DFT results

Task: estimate the r²SCAN result for Ba3BiPd2O9 (C2/c).
Answer: computed SOC-corrected band gap 0.00 eV

Q: What does r2SCAN+U give for TlMgPuBr6 (P-31c)?
A: The average volume per atom is 36.0 Å^3/atom.

Task: estimate the r2SCAN+U result for KNiIrF6 (Imma).
Answer: effective electron mass in the a direction 1.1 m₀

Q: What does r²SCAN give for the (110) surface of Tb3InS6 (Pnnm) (ending in half a plane of In2S4 over S, from the bulk band edges) (remark: 4f levels left out)?
A: The surface electron affinity (EA) is 5.02 eV.

Task: estimate the r²SCAN result for olivine-type NaTbGeO4.
Answer: averaged Na self-IFC 59 N/m, averaged Tb self-IFC 241 N/m, averaged Ge self-IFC 591 N/m and averaged O self-IFC 228 N/m

Task: estimate the r2SCAN+rVV10 result for TiMo2Te6 (C2/m).
Answer: imaginary part of the interband dielectric function at 0.5 eV 20, imaginary part of the interband dielectric function at 0.75 eV 14, imaginary part of the interband dielectric function at 1 eV 11, imaginary part of the interband dielectric function at 1.25 eV 11, imaginary part of the interband dielectric function at 1.5 eV 11 and imaginary part of the interband dielectric function at 2 eV 9.9

Task: estimate the r²SCAN result for Au2In2Te3Se (P1) (remark: doubtful).
Answer: static dielectric constant κ 14.2

Q: What does r²SCAN give for SrY2Ag (P4mm)?
A: The EFG Vzz (Sr) is -4.70 ×10²¹ V/m², the asymmetry parameter η of the Sr EFG tensor is 0.00, the modulus of the strontium nuclear quadrupole coupling e²Qq/h is 34.6 MHz, the max. NQR freq. (Sr) is 5.77 MHz, the EFG Vzz (Ag) is -3.93 ×10²¹ V/m² and the asymmetry parameter η of the Ag EFG tensor is 0.00.